Simulation summary

crystal  space group  theory  lowest zone-centre optic mode frequency (negative when imaginary) [1/cm]
Y₃CuN  #221  HSEsol  66.18
Co2FePb  Fm-3m  PBEsol  149.7